First-principles data

Pd8In2Al (No. 71) was studied in r2SCAN, where its volume equals 16.1 Å³ per atom. Within AM05, Ti5Fe (No. 123) is found to have a volume of 15.2 Å³ per atom. ZrS2 (P63mc) was studied in r²SCAN+rVV10, where its volume equals 23.1 Å³ per atom. Within r2SCAN, PdIn4 (No. 139) is found to have a volume of 24.6 Å³ per atom.